Formula & Symmetry & Method & Result \\
\hline
Al1 Gd3 S7 Zn1 & P6$_{3}$ & r²SCAN & computed least direct gap slope with log volume -1.11 eV; log moment slope with log volume 0.01; hydrostatic bulk modulus 57.0 GPa \\
MnV(P$_2$O$_7$)$_2$ & P1, triclinic & r2SCAN+U & computed least direct gap slope with log volume 2.98 eV; log moment slope with log volume 0.01; hydrostatic bulk modulus 51.4 GPa \\
C$_4$H$_4$Mn$_3$O$_{10}$P$_2$ & P-1, triclinic & r2SCAN+U+rVV10 & computed least direct gap slope with log volume 2.71 eV; log moment slope with log volume 0.03; hydrostatic bulk modulus 43.2 GPa \\
PdSnS4 & P2/m & r2SCAN+rVV10 & computed least direct gap slope with log volume 2.90 eV; hydrostatic bulk modulus 27.6 GPa \\